Simulation summary

formula; space group; case; theory; remark; result; measured
Y2Cu3Al5; Ibam; -; r²SCAN; -; "interband ε2 (3 eV) 16; interband ε2 (5 eV) 7.4"; -
LiAuCm4O8; Cmmm; -; r2SCAN shifted to the HSE06 gap; -; "onset of direct absorption at 1 per μm 3.21 eV; theoretical onset above band gap 0.54 eV; onset of direct absorption at 10 per μm 5.26 eV; direct absorption at 589 nm 0.00 per μm; efficiency of an ideal solar cell 0.5 μm thick by direct absorption 1.5 %"; -
AsHS2; Pna2_1; -; r²SCAN; -; bulk modulus 9 GPa; -
a-HfO2; -; potassium at an interstitial site, mean over sites, Fermi level at the valence band's top, against bcc K; r²SCAN; "the same calculation in HSE06 failed its lab check; a learned potential made the glass"; "formation energy (charge +1) -2.86 eV; formation energy (charge 0) 1.13 eV"; -
orthorhombic perovskite TbCoO3; -; -; r2SCAN+U; -; "nearest neighbours (Co–O) 1.91 Å; nearest neighbours (Tb–O) 2.24 Å"; -
Ag2PbGaF8; P2/m; -; r²SCAN; -; "mean Bader basin volume (Ag) 17.6 Å³; mean Bader basin volume (Pb) 21.5 Å³; mean Bader basin volume (Ga) 6.6 Å³; mean Bader basin volume (F) 13.7 Å³"; -
HgZn3O4; Pmn21; -; r²SCAN; -; "electron mass (along a) 0.060 m_e; electron mass (along b) 0.073 m_e; electron mass (along c) 0.095 m_e"; -
NiPdCuSn; I-4m2; -; r²SCAN; -; resistivity times mean free path along worst axis 11.8 ×10⁻¹⁶ Ω m²; -
a-In–Sn–Si–O (32.1 at.% In, 3.9 at.% Sn, 2.7 at.% Si and 61.3 at.% O); -; -; r2SCAN with HSE06's shift; a learned potential made the glass; refractive index at 633 nm 2.087; -
IrRhCuGa; F-43m; -; PET-OMAD-S (machine-learned potential); -; energy of formation -0.27 eV/atom; -
MnRuAs; P-62m; -; PBEsol+DMFT at 600 K with a fixed double counting, paramagnetic; -; "paramagnet's gap by DMFT 0.0 eV; largest instantaneous local moment along one axis by DMFT 3.73 μB; paramagnet's largest lasting local moment along one axis by DMFT 3.58 μB"; -
orthorhombic SiSe2 (110) deposited on tetragonal Si3Ge (210) [diamond structure (310)]; -; -; r2SCAN+rVV10 with HSE06 band edges; -; "valence offset (film less substrate) -1.70 eV; conduction offset (film less substrate) 0.13 eV"; -
BaSnSi2O6; Cmcm; -; r²SCAN; -; mean electron mass 0.82 m_e; -
L10 PtZn; -; -; GGA-PBEsol; -; net moment 0.00 μB/atom; -
rock salt MgS; Fm-3m; -; r²SCAN; -; "density 2.66 g/cm³; energy above competing phases -842 meV/atom; cohesive energy 4.01 eV/atom"; density 2.66 g/cm³ (NaCl type), cohesive energy 739 kJ/mol (heats of formation)
Ag5BiF8; I-4m2; -; r²SCAN; -; "electrons per atom (filled shells, F 2p) 5.7; band centre from the valence band top (filled shells, F 2p) -3.83 eV"; -
MgZn3STe3; Amm2; -2% uniaxial strain along [100]; GW (G0W0 from PBE); -; theoretical smallest direct gap 1.278 eV; -
La2Mn2C2N; C2/m; -; r²SCAN; -; net moment 0.00 μB/atom; -
Ca2Pd5Au12; R-3m; -; r²SCAN; -; "absorption of a small sphere in water (400 to 700 nm) 19 μm²/μm³; absorption of a small sphere in water (700 to 1350 nm) 5.9 μm²/μm³"; -
K2NaNiF6; I4/mmm; -; r2SCAN+U and HSE06; -; "electronic permittivity 2.18; ionic permittivity 3.99; refractive index 1.48; birefringence 0.026; reflectance below the gap 0.037; electronic polarisability 9.15 Å³ per formula unit"; -
Y2ScMg3; P4/mmm; -; r²SCAN; -; "resistivity times mean free path along worst axis 16.4 ×10⁻¹⁶ Ω m²; spin polarisation of current -15 %"; -
BeMg2CdTe4; P-42m; -; r²SCAN; -; theoretical band gap 2.30 eV; -
Li4GeO4; Cmcm; interstitial O; r2SCAN with HSE06 band edges; further charges may be stable; emission width at 300 K (hole capture at charge -2) 0.69 eV; -
CsRb2CaF5; Immm; -; r²SCAN; -; "mean Bader basin volume (Cs) 36.6 Å³; mean Bader basin volume (Rb) 26.1 Å³; mean Bader basin volume (Ca) 11.2 Å³; mean Bader basin volume (F) 17.3 Å³"; -
PdAu5In2; Pbam; -; r²SCAN; -; theoretical band gap 0.00 eV; -
Mn4Se2STe; I-42m; -; r²SCAN; not the ground state; net moment 2.50 μB/atom; -
Mg2Sn3S5; R-3m; -; PET-OMat-S (machine-learned potential); -; lowest optical phonon at the zone centre (negative if imaginary) 41.52 cm⁻¹; -
Mg2Si5N8; Cc; -; r²SCAN; -; "largest longitudinal e 0.37 C/m²; largest longitudinal d 1.4 pC/N; largest shear d 2.2 pC/N; size of hydrostatic d 1.0 pC/N; largest longitudinal g 16.5 mV m/N; largest thickness coupling k2 0.5 %"; -
NASICON-type Li3Fe2(PO4)3; -; at 300 K; r2SCAN+U; -; "frequency below which heat is carried in 100 nm grains (50%) 69 cm-1; frequency below which heat is carried in 100 nm grains (90%) 188 cm-1"; -
Mg3Mn2Te5; Imm2; -; r²SCAN; -; theoretical band gap 2.23 eV; -
Sc4RuAl; C2/c; -; r²SCAN; -; "quadrupole coupling size (Al) 6.22 MHz; highest NQR line (Al) 1.84 MHz"; -
SnGeSi6; I-4; -; r2SCAN-L; -; hole mass (harmonic mean over directions) 0.201 m_e; -